Simulation summary

Sn7Si2C3 (space group P3m1) / DFT-PBEsol / computed energy band gap 0.00 eV
GaLaBa (space group P4/nmm) / r2SCAN+rVV10 / electronic density of states at the Fermi level N(E_F) 0.82 per eV per atom
AgEuSeF (space group P4/nmm) / DFT-r2SCAN / formation energy -2.20 eV per atom
Ga4In2NP4As (space group P1) / DFT-r2SCAN / lowest zone-center optical phonon frequency (negative if imaginary) 68.73 cm⁻¹
Rh4RuTi5 (space group P4/mmm) / DFT-r2SCAN / wavelength of the reflectance dip 670 nm / dip reflectance 44 %
HgTl2S2 (space group P-1) / DFT-r2SCAN / formation energy -0.34 eV per atom
Hf3ON (space group R3m), on the lattice of Hf3CN / DFT-PBEsol / ρλ product along [001] 8.156 10⁻¹⁶ Ω m²
tetragonal Mo5Si3(3 0 1) surface (space group I4/mcm) / DFT-PBEsol / surface energy per unit area 2.82 J/m²